DFT results

| Crystal | Symmetry | Method | Calculated band gap [eV] |
|---|---|---|---|
| AgPAsN | I2₁2₁2₁ | BEEF-vdW | 0.00 |
| Sr₄ZrPb₃O₁₂ | P1̄ | DFT-HSE06 | 2.29 |
| Ac3Al5SnO14 | P321 | DFT-HSE06 | 5.54 |
| KBi₃O₄Br₂ | Amm2 | DFT-HSE06 | 3.28 |